Within LDA, ordered InGaS$_{2.5}$Se$_{0.5}$ (C2, no. 5) is found to have an enthalpy of formation of -0.6 eV/atom.
Within r2SCAN, Ca$_2$Pd$_4$GeSb$_3$ (P$\bar{4}$m2, no. 115) is found to have an enthalpy of formation of -0.7 eV/atom.
Within PBEsol, YCO$_3$F (P$\bar{6}$2m, no. 189) is found to have an enthalpy of formation of -2.7 eV/atom.
the barium lanthanum oxide Ba$_3$La$_4$O$_9$ (R$\bar{3}$, no. 148) was studied in rVV10 (remark: doubtful: it includes the strain energy of another functional's geometry), where its enthalpy of formation equals -3.3 eV/atom.
Hf$_2$CS MAX phase was studied in r2SCAN, where its enthalpy of formation equals -1.5 eV/atom.
the sodium lithium silver antimonide NaLiAgSb (F$\bar{4}$3m, no. 216) was studied in LDA, where its enthalpy of formation equals -0.4 eV/atom.
the zirconium osmium hydride ZrOsH$_3$ (Cmcm, no. 63) was studied in r2SCAN+rVV10, where its enthalpy of formation equals -0.4 eV/atom.
La2Ni4SnAs3 (P-4m2) was studied in r2SCAN, where its enthalpy of formation equals -0.8 eV/atom.
intermetallic Ca$_2$Au$_4$ZnGa$_3$ (P$\bar{4}$m2, no. 115) was studied in r2SCAN, where its enthalpy of formation equals -0.6 eV/atom.
La3AuN (Ima2) was studied in r2SCAN+rVV10, where its enthalpy of formation equals -1.0 eV/atom.
the potassium lanthanum bromide KLaBr$_4$ (P4/mmm, no. 123) was studied in RPA@r2SCAN, where its enthalpy of formation equals -2.2 eV/atom.
the strontium calcium fluoride Sr$_2$CaF$_7$ (C2/m, no. 12) was studied in r2SCAN, where its enthalpy of formation equals -3.8 eV/atom.
Within r2SCAN+rVV10, C9H4BrN3S2 (P21/c) is found to have an enthalpy of formation of 0.1 eV/atom.
intermetallic YCoRu$_2$Ga$_4$ (R$\bar{3}$m, no. 166) was studied in r2SCAN, where its enthalpy of formation equals -0.4 eV/atom.
Within r2SCAN, the manganese copper gallium nitride Mn$_4$Cu$_2$Ga$_2$N (P4/mmm, no. 123) is found to have an enthalpy of formation of -0.3 eV/atom.
Within mBEEF, Ag2CoAu9 (C2/m) (remark: doubtful: it includes the strain energy of another functional's geometry) is found to have an enthalpy of formation of 0.0 eV/atom.
Within N12, intermetallic Ta$_3$W$_2$Mo$_3$ (Imm2, no. 44) (remark: doubtful: it includes the strain energy of another functional's geometry) is found to have an enthalpy of formation of -0.1 eV/atom.
Within PBEsol, ScTiCu2 (Pmma) is found to have an enthalpy of formation of -0.2 eV/atom.
rock-salt YbSe (Fm-3m) was studied in optB88-vdW, where its enthalpy of formation equals -2.0 eV/atom. Experiment gives it a formation enthalpy of -443.9 kJ/mol (298 K, mean of second and third law, EuSe thermal functions used, Knudsen weight loss).
Within PBEsol, Ag2Au3Zn3 (Immm) is found to have an enthalpy of formation of -0.2 eV/atom.
Within r2SCAN+rVV10, intermetallic Y$_5$Al$_2$Bi$_2$ (Cmce, no. 64) is found to have an enthalpy of formation of -0.8 eV/atom.
FrRbCuAgTe$_2$ (C2/m, no. 12) was studied in PBEsol, where its enthalpy of formation equals -0.5 eV/atom.
Ba$_2$HfGeO$_6$ (P4/mmm, no. 123) was studied in HSE06, where its enthalpy of formation equals -2.9 eV/atom.
Within MS-PBEl, intermetallic Mn$_2$FeCoNi$_8$ (Fmmm, no. 69) (remark: not the ground state; doubtful: it includes the strain energy of another functional's geometry) is found to have an enthalpy of formation of -0.1 eV/atom.
Within r2SCAN, Mg2Cu7Al12 (P-6) is found to have an enthalpy of formation of -0.1 eV/atom.
Within r2SCAN+U, the dysprosium nickel platinum oxide Dy$_2$NiPtO$_6$ (P2$_1$/c, no. 14) is found to have an enthalpy of formation of -2.5 eV/atom.
Within PET-OMAD-S+D3(BJ) (machine-learned potential), the sodium gold selenide NaAuSe (F$\bar{4}$3m, no. 216) is found to have an enthalpy of formation of -0.4 eV/atom.
ordered Mg$_{0.5}$Cd$_{0.5}$TlF$_3$ (P4/mmm, no. 123) was studied in PBEsol, where its enthalpy of formation equals -2.4 eV/atom.
La2YRh4Sn3 (P-4m2) was studied in r2SCAN, where its enthalpy of formation equals -0.8 eV/atom.
GdB6 (Pm-3m) was studied in PBEsol, where its enthalpy of formation equals -0.5 eV/atom.
KIn(SeO$_4$)$_2$ (R$\bar{3}$, no. 148) was studied in r2SCAN, where its enthalpy of formation equals -1.2 eV/atom.
LaAg2In (P63/mmc) was studied in r2SCAN, where its enthalpy of formation equals -0.4 eV/atom.